Calculated properties

| crystal | space group | case | method | remark | result |
|---|---|---|---|---|---|
| Co2ZrGe4O12 | P4/nbm | - | r2SCAN+U | - | separation of the two highest valence bands in the VBM spin channel 0.08 eV |
| Sc$_{2}$CuAs | P2$_{1}$/m | - | r2SCAN | - | ħω_p (intraband, unscreened) 2.95 eV; minimum unscreened plasma energy over polarizations 2.38 eV; energy of the lowest plasmon mode 15.55 eV; fraction of incident sunlight absorbed by an opaque specimen 54 %; light transmittance τ$_{v}$ of a 10 nm layer 41 %; bandwidth of hyperbolic dispersion 0.00 eV |
| Sr$_{3}$CrTi$_{2}$O$_{9}$ | P-3m1 | - | r2SCAN | - | calculated band gap 0.2 eV |
| bixbyite Sc$_{2}$O$_{3}$ | - | V$_\text{O}$–V$_\text{Sc}$ | HSE06 | the host may rearrange around v_O–v_Sc(+2) | M$_{tot}$ (q = +2) 1 Bohr magnetons |
| tetragonal Bi$_{2}$O$_{2}$Te (112) on a tetragonal BaMoO$_{4}$ (101) substrate | - | - | r2SCAN+rVV10 | - | work of separation 0.62 J m-2; minimum interfacial distance 2.44 Å |
| MgZnSSe | Pmm2 | under biaxial strain of -1% in the (001) plane | r2SCAN | - | largest Zn–ligand distance in the first coordination shell 2.446 Å; strain along the (001) plane normal 1.216 % |
| Ba$_{3}$CaZn$_{4}$ | P4/mmm | - | r2SCAN | - | L* 81; a* -2; CIELAB b* (+ yellow, − blue) -2; CIELAB chroma C* 3 |
| RbSb(SO$_{4}$)F$_{2}$ | Pna2$_{1}$ | - | r2SCAN | - | energy above the convex hull 0.0 meV atom⁻¹; atomization energy per atom 4.16 eV atom⁻¹; mass per unit volume 3.90 g/cm3; formation energy E$_{f}$ calculated with spin–orbit coupling (SOC) -2.007 eV atom⁻¹ |
| C$_{13}$H$_{9}$AlBCl$_{6}$N | P-1 | - | r2SCAN+rVV10 | - | mean Bader basin volume V$_{Bader}$ of N 12.8 Å3; mean Bader basin volume V$_{Bader}$ of H 6.2 Å3; mean Bader basin volume V$_{Bader}$ of Al 4.5 Å3; mean Bader basin volume V$_{Bader}$ of B 2.4 Å3; mean Bader basin volume V$_{Bader}$ of C 10.6 Å3; mean Bader basin volume V$_{Bader}$ of Cl 34.2 Å3 |
| cinnabar-type HgO | - | under biaxial strain of +1.5% in the (11-20) plane | r2SCAN+D3(BJ) | - | frequency of the lowest Γ-point optical mode (negative values denote imaginary frequencies) 37.56 1/cm |
| TlBa2SbO6 | Fm-3m | - | r2SCAN + SOC | - | spin splitting ΔE$_{VB}$ 0.00 meV; spin-splitting coefficient α$_{VB}$ 0.00 eV Å; spin splitting Δ$_{CB}$ 0.00 meV; spin-splitting parameter α of the conduction band 0.00 eV Å |
| Cr$_{5}$Al$_{2}$Si | I4/mcm | - | r2SCAN | - | mass per unit volume 5.07 g/cm3; decomposition energy ΔE$_{d}$ (compound minus competing phases) 131 meV atom⁻¹; atomization energy per atom 3.73 eV atom⁻¹; Fermi-level density of states 0.66 per eV per atom |
| PtSbS | Pca2$_{1}$ | - | r2SCAN | - | interband ε$_{2}$ at 0.5 eV 43; interband ε$_{2}$ at 0.75 eV 16; interband ε$_{2}$ at 1 eV 12; interband ε$_{2}$ at 1.25 eV 15; interband ε$_{2}$ at 1.5 eV 14; interband ε$_{2}$ at 2 eV 18 |
| La$_{2}$AgAu$_{3}$ | Fmmm | - | r2SCAN | - | La-5d N(E$_{F}$) per eV per La atom 1.26; La-4f N(E$_{F}$) per eV per La atom 0.16; Ag-4d N(E$_{F}$) per eV per Ag atom 0.038; Au-5d N(E$_{F}$) per eV per Au atom 0.060 |
| Ba$_{3}$Pd$_{7}$In$_{2}$ | R-3m | - | r2SCAN | - | Ba-5d N(E$_{F}$) per eV per Ba atom 0.33; Pd-4d N(E$_{F}$) per eV per Pd atom 0.21; In-5s N(E$_{F}$) per eV per In atom 0.083; In-5p N(E$_{F}$) per eV per In atom 0.53 |
| TaNb | Pmm2 | - | HISS | - | density of states within about 0.2 eV of the Fermi energy 1.103 states/eV per atom |
| (010)-oriented Sc$_{2}$S$_{2}$Te surface | Immm | 10.1 Å thin film | HSE06 | - | calculated band gap 2.1 eV |
| L10 FePt | - | +1% [100] uniaxial strain | MEAM (force field) | - | frequency of the lowest Γ-point optical mode (negative values denote imaginary frequencies) 174.4 1/cm |
| Ta$_{5}$Rh | P4/mmm | under biaxial strain of -2% in the (001) plane | HSE06 | - | frequency of the lowest Γ-point optical mode (negative values denote imaginary frequencies) 79.36 1/cm |
| Ca$_{2}$Pd$_{3}$PtSn$_{4}$ | P-4m2 | - | r2SCAN | - | bandwidth of hyperbolic dispersion 0.00 eV; average interband ε₂ between 800 and 2500 nm 39 |
| AcMo(BO$_{3}$)$_{2}$ | R-3 | - | r2SCAN+U | - | valence-band effective DOS at room temperature 2e+20 per cm³; separation of the two highest valence bands in the VBM spin channel 0.09 eV; energy spacing ΔE between the α- and β-spin valence-band tops 1.59 eV |
| SrPdPt$_{2}$Ga$_{4}$ | R-3m | - | r2SCAN | - | bandwidth of hyperbolic dispersion 0.00 eV; average interband ε₂ between 800 and 2500 nm 37 |
| CdCu2GeS3Se | Cm | N_Se, at the defect's most favorable μ limit | r2SCAN with HSE06 band edges | - | formation energy in the 0 charge state with the Fermi level at the valence band maximum 3.32 eV; formation energy in the -1 charge state with the Fermi level at the valence band maximum 3.39 eV |
| Sr8Pd2Ga | Cm | - | r2SCAN | - | Ga local moment 0.22 Bohr magnetons |
| La$_{2}$Pd$_{4}$SnSb$_{3}$ | P-4m2 | - | r2SCAN | - | DOS at E$_{F}$ with SOC 0.45 per eV per atom |
| PbTiAs$_{2}$O$_{8}$ | C2/m | keeping the BaTiAs$_{2}$O$_{8}$ lattice | HSE06+BSE | - | electron–hole binding energy of the lowest direct excitonic state 1.014 eV; reflectivity R(λ = 589 nm) 12.96 %; real refractive index (589 nm) 2.125 |
| CTe$_{2}$ | I-42d | spin-unpolarized | r2SCAN+rVV10 | - | E$_{form}$ 0.9 eV atom⁻¹ |
| Fe2AsP | Pmc21 | - | r2SCAN | - | magnetic moment per atom 0.0 μB/atom |
| RaAg2GeSe4 | I222 | - | r2SCAN+rVV10 | - | 4d orbital population per Ag atom (occupied states) 9.8; band center ε_4d − E$_{VBM}$ of occupied Ag states -4.28 eV; 4s orbital population per Ge atom (occupied states) 1.3; band center ε_4s − E$_{VBM}$ of occupied Ge states -10.63 eV; 4p orbital population per Ge atom (occupied states) 2.3; 4p orbital population per Se atom (occupied states) 4.8 |
| Sr2GeO4 | Fddd | - | r2SCAN | - | nearest-neighbour Ge–O distance 1.77 Å; nearest-neighbour Sr–O distance 2.48 Å |
| amorphous silicon-antimony-selenium (19 at.% Si, 27 at.% Sb and 54 at.% Se) | - | - | r2SCAN+rVV10 | a learned potential made the glass; this method failed its lab check; its conductivities tend to be low | Allen-Feldman thermal conductivity at room temperature 0.126 W/m-K; α(300 K) 0.103 mm²/s |
| Mg$_{3}$Ru$_{2}$PtSn$_{3}$ | P-62m | - | r2SCAN | - | ρ × λ (worst axis) 21.0 ×10⁻¹⁶ Ω m² |